First-principles data

monoclinic Cu$_{2}$PuBr$_{8}$ (#12) was studied in r2SCAN+rVV10, where its NN Cu–Br separation equals 2.35 Å and its NN Pu–Br separation equals 2.76 Å.
monoclinic Cs$_{3}$PCl$_{6}$ (#14) was studied in r2SCAN+rVV10, where its NN P–Cl separation equals 2.42 Å and its NN Cs–Cl separation equals 3.27 Å.
Within r²SCAN, orthorhombic Sc$_{2}$Ga$_{2}$Al (#43) is found to have a NN Ga–Al separation of 2.57 Å and a NN Sc–Ga separation of 2.84 Å.
Within r²SCAN, monoclinic GdY$_{3}$Au$_{4}$ (#6) is found to have a nearest-neighbour Au–Au distance of 2.99 Å, a NN Gd–Au separation of 2.99 Å and a NN Y–Au separation of 2.99 Å.
Within r²SCAN, orthorhombic Sc$_{6}$Ni$_{2}$Si (#71) is found to have a nearest-neighbour Ni–Ni distance of 2.39 Å, a NN Sc–Ni separation of 2.51 Å and a NN Sc–Si separation of 2.76 Å.
Within r²SCAN, tetragonal Ba$_{2}$Au$_{4}$In$_{2}$Ga (#139) is found to have a NN Au–Ga separation of 2.60 Å, a NN Au–In separation of 2.92 Å and a NN Ba–Au separation of 3.41 Å.
Within r2SCAN+rVV10, CsLiGaI3 (P21/m) is found to have a NN Li–I separation of 2.71 Å, a NN Ga–I separation of 3.09 Å and a NN Cs–I separation of 3.79 Å.
Sr5CaS6 (C2/m) was studied in r2SCAN+rVV10, where its NN Ca–S separation equals 2.92 Å and its NN Sr–S separation equals 2.98 Å.
tetragonal Rb$_{2}$TlCaCl$_{5}$ (#123) was studied in r2SCAN+rVV10, where its NN Ca–Cl separation equals 2.58 Å, its NN Tl–Cl separation equals 3.03 Å and its NN Rb–Cl separation equals 3.27 Å.
monoclinic Ta$_{2}$Nb$_{4}$Si$_{3}$C$_{3}$ (#15) was studied in r²SCAN, where its NN Ta–C separation equals 2.19 Å, its NN Nb–C separation equals 2.22 Å and its NN Nb–Si separation equals 2.64 Å.
monoclinic Y$_{6}$SnAs$_{3}$S$_{2}$ (#12) was studied in r²SCAN, where its NN Y–As separation equals 2.83 Å, its NN Y–S separation equals 2.83 Å and its NN Y–Sn separation equals 2.97 Å.
Within r²SCAN, Ba2PdGa7 (P-4m2) is found to have a nearest-neighbour Ga–Ga distance of 2.60 Å, a NN Pd–Ga separation of 2.60 Å and a NN Ba–Ga separation of 3.46 Å.